{"compound": "Zn2GeSiN4", "space_group": "P21", "system": "Si-site vacancy (V_Si)", "method": "r2SCAN with HSE06 band edges", "remark": "further charges may be stable", "unpaired-electron count n_unp at a net charge of +2": 0.00, "unpaired-electron count n_unp at a net charge of +1": 1, "unpaired-electron count n_unp at a net charge of 0": 0.00, "unpaired-electron count n_unp at a net charge of -2": 2, "unpaired-electron count n_unp at a net charge of -3": 1, "unpaired-electron count n_unp at a net charge of -4": 0.00}
{"compound": "RbAuBr4", "space_group": "P21/c", "system": "interstitial H (H_i)", "method": "r2SCAN+rVV10 with HSE06 band edges", "remark": "further charges may be stable", "unpaired-electron count n_unp at a net charge of +1": 0.00, "unpaired-electron count n_unp at a net charge of 0": 1}
{"compound": "C12H6Li2O4", "space_group": "P21/c", "system": "Cl on O's site, site 4e at 0.08 0.04 0.69", "method": "r2SCAN+rVV10 with HSE06 band edges", "remark": "further charges may be stable", "unpaired-electron count n_unp at a net charge of +1": 0.00, "unpaired-electron count n_unp at a net charge of 0": 1}
{"compound": "La2Zr2O7", "space_group": "C2/m", "system": "Cl on O's site, site 2c at 0 0 0.5", "method": "r2SCAN with HSE06 band edges", "unpaired-electron count n_unp at a net charge of +1": 0.00, "unpaired-electron count n_unp at a net charge of 0": 1, "unpaired-electron count n_unp at a net charge of -1": 0.00}
{"compound": "Li2GeF6", "space_group": "P42/mnm", "system": "F vacancy, site 4f at 0.28 0.28 0", "method": "r2SCAN with HSE06 band edges", "unpaired-electron count n_unp at a net charge of +1": 0.00, "unpaired-electron count n_unp at a net charge of 0": 1, "unpaired-electron count n_unp at a net charge of -1": 0.00}
{"compound": "ZnInGaO4", "space_group": "R3m", "system": "interstitial Ta (Ta_i)", "method": "r2SCAN with HSE06 band edges", "remark": "further charges may be stable", "unpaired-electron count n_unp at a net charge of +5": 0.00, "unpaired-electron count n_unp at a net charge of +4": 1, "unpaired-electron count n_unp at a net charge of +3": 0.00}
{"compound": "β-Si3N4", "system": "interstitial B (B_i)", "method": "r2SCAN with HSE06 band edges", "remark": "further charges may be stable", "unpaired-electron count n_unp at a net charge of -3": 0.00}
{"compound": "scheelite-type ZrSiO4", "system": "N substitutional on O (N_O)", "method": "r2SCAN with HSE06 band edges", "remark": "further charges may be stable", "unpaired-electron count n_unp at a net charge of +3": 0.00, "unpaired-electron count n_unp at a net charge of +2": 1, "unpaired-electron count n_unp at a net charge of +1": 0.00, "unpaired-electron count n_unp at a net charge of 0": 1, "unpaired-electron count n_unp at a net charge of -1": 0.00}
{"compound": "AgVO3·H2O", "space_group": "Pnma", "system": "W on V's site", "method": "r2SCAN+rVV10 with HSE06 band edges", "remark": "further charges may be stable", "unpaired-electron count n_unp at a net charge of +1": 0.00, "unpaired-electron count n_unp at a net charge of 0": 1}
{"compound": "Mg6ZrO8", "space_group": "Fm-3m", "system": "Li substitutional on Mg (Li_Mg)", "method": "r2SCAN with HSE06 band edges", "remark": "further charges may be stable; The perfect crystal gains by a distortion that a defect or a carrier set off in another calculation, so it is probably unstable at 0 K, and these numbers are for the undistorted form", "unpaired-electron count n_unp at a net charge of 0": 1, "unpaired-electron count n_unp at a net charge of -1": 0.00}
{"compound": "galena (PbS)", "space_group": "Fm-3m", "system": "interstitial Ru", "method": "r2SCAN+rVV10 with HSE06 band edges", "remark": "further charges may be stable", "unpaired-electron count n_unp at a net charge of +3": 1}
{"compound": "Ti2O(PO4)2", "space_group": "P-1", "system": "Si on Ti's site, site 2i at 0.14 0.38 0.31", "method": "r2SCAN with HSE06 band edges", "unpaired-electron count n_unp at a net charge of +1": 1, "unpaired-electron count n_unp at a net charge of 0": 0.00}
{"compound": "LuBiO3", "space_group": "Pnma", "system": "Bi-site vacancy (V_Bi)", "method": "r2SCAN with HSE06 band edges", "remark": "further charges may be stable; From another starting structure this defect rearranged the whole cell, so a lower form exists, its energies are upper limits, and its levels may be wrong", "unpaired-electron count n_unp at a net charge of -2": 1, "unpaired-electron count n_unp at a net charge of -3": 0.00}
{"compound": "CuSbS3", "space_group": "R-3", "system": "S vacancy", "method": "r2SCAN+rVV10 with HSE06 band edges", "unpaired-electron count n_unp at a net charge of +2": 0.00, "unpaired-electron count n_unp at a net charge of +1": 1}
{"compound": "Ag6SiO4(SeO4)", "space_group": "I41/amd", "system": "B substitutional on Si (B_Si)", "method": "r2SCAN with HSE06 band edges", "unpaired-electron count n_unp at a net charge of 0": 1}
{"compound": "ZrSnS3", "space_group": "Pnma", "system": "S-site vacancy (V_S), site 4c at 0.27 0.25 0.22", "method": "r2SCAN+rVV10 with HSE06 band edges", "remark": "further charges may be stable", "unpaired-electron count n_unp at a net charge of +2": 0.00, "unpaired-electron count n_unp at a net charge of +1": 1, "unpaired-electron count n_unp at a net charge of 0": 0.00}
{"compound": "MgO2", "space_group": "Pa-3", "system": "interstitial H", "method": "r2SCAN with HSE06 band edges", "remark": "further charges may be stable", "unpaired-electron count n_unp at a net charge of 0": 1, "unpaired-electron count n_unp at a net charge of -1": 0.00}
{"compound": "Mg2HfO4", "space_group": "C2/m", "system": "O self-interstitial (O_i)", "method": "r2SCAN with HSE06 band edges", "remark": "further charges may be stable", "unpaired-electron count n_unp at a net charge of +1": 1, "unpaired-electron count n_unp at a net charge of 0": 0.00, "unpaired-electron count n_unp at a net charge of -2": 0.00}
{"compound": "La2SiO5", "space_group": "C2/c", "system": "F substitutional on O (F_O), site 4e at 0 0.25 0.25", "method": "r2SCAN with HSE06 band edges", "unpaired-electron count n_unp at a net charge of +1": 0.00, "unpaired-electron count n_unp at a net charge of 0": 1}
{"compound": "Al4TiO8", "space_group": "C2/m", "system": "Cl substitutional on O (Cl_O), site 4i at 0.44 0 0.08", "method": "r2SCAN with HSE06 band edges", "remark": "further charges may be stable", "unpaired-electron count n_unp at a net charge of +1": 0.00, "unpaired-electron count n_unp at a net charge of 0": 1}
{"compound": "La4Zr3O12", "space_group": "P1", "system": "La self-interstitial (La_i)", "method": "r2SCAN with HSE06 band edges", "unpaired-electron count n_unp at a net charge of +3": 0.00, "unpaired-electron count n_unp at a net charge of +2": 1, "unpaired-electron count n_unp at a net charge of +1": 0.00, "unpaired-electron count n_unp at a net charge of -1": 2, "unpaired-electron count n_unp at a net charge of -2": 1, "unpaired-electron count n_unp at a net charge of -3": 0.00}
{"compound": "Ga3O3(PO4)", "space_group": "R3m", "system": "Mg substitutional on Ga (Mg_Ga)", "method": "r2SCAN with HSE06 band edges", "remark": "further charges may be stable", "unpaired-electron count n_unp at a net charge of 0": 1, "unpaired-electron count n_unp at a net charge of -1": 0.00}
{"compound": "GaNbO4", "space_group": "C2/m", "system": "Ga on Nb's site", "method": "r2SCAN with HSE06 band edges", "unpaired-electron count n_unp at a net charge of +1": 1, "unpaired-electron count n_unp at a net charge of 0": 0.00, "unpaired-electron count n_unp at a net charge of -1": 1, "unpaired-electron count n_unp at a net charge of -2": 0.00}
{"compound": "Ba6SrZr(BO3)6", "space_group": "R-3", "system": "N substitutional on O (N_O), site 18f at 0.04 0.15 0.38", "method": "r2SCAN with HSE06 band edges", "unpaired-electron count n_unp at a net charge of +1": 0.00, "unpaired-electron count n_unp at a net charge of 0": 1, "unpaired-electron count n_unp at a net charge of -1": 0.00}